DFT results

Formula	Space group	Functional	ε′(633 nm)	Imaginary part of the relative permittivity at 633 nm
AgPt4B	C2/c	r²SCAN	-8.0	18
InNiMg	P21/m	r²SCAN	-2.1	13
InAuPt2	P4/mmm	r²SCAN	-7.7	25
GaAgCa	Imm2	r²SCAN	-6.2	21
Ga3Au4La2Ge	P-4m2	r²SCAN	-7.1	20
BeCu12La	Fm-3c	r²SCAN	-13	12
GaAg2MgBa	Imm2	r²SCAN	-9.2	10
AlAu2La	Pnma	r²SCAN	-3.3	19
InAuHf2	P4/mmm	r²SCAN	-4.0	13
Sc4PTe2Se	P2/m	r²SCAN	2.7	8.4
GaAg6Sb	P4/mmm	r²SCAN	-11	11
TaFeCoAl	F-43m	r²SCAN	15	16
TlZr2C MAX phase	-	r²SCAN	4.4	21
La2Pt2GeAs	P-6m2	r²SCAN	-0.84	13
Zn4Au3	Immm	r²SCAN	-19	11
Ag2LaBaSb2	P-3m1	r2SCAN+rVV10	15	19
Ir6MoHf	P4/mmm	r²SCAN	7.7	44
AlV2Nb	P4/mmm	r²SCAN	8.6	29
Mn2HoSi2	I4/mmm	r²SCAN	3.0	17
SnTaTiC	P-6m2	r²SCAN	1.1	15
CaPd2Ge	Pnma	r²SCAN	2.9	15
Sn2Ag2Mg2Y	R-3m	r²SCAN	8.7	23
SrYIn6	P4/mmm	r²SCAN	-22	21
Al3MnSr	Pm-3m	r²SCAN	15	13